Simulation summary

Within HSE, GaO(OH) (Pmn21) is found to have a smallest HSE06 direct gap between the first and second conduction bands near the band edge (up to 5 eV) of 3.32 eV.

GeIn2MgN4 (No. 121) was studied in HSE, where its smallest HSE06 direct gap between the first and second conduction bands near the band edge (up to 5 eV) equals 2.60 eV.